Calculated properties

At the r2SCAN level, LiLa3SiS7 [P63] shows an in-plane (ab) electron effective mass of 1.6 m_e and a me* along c of 0.66 m_e.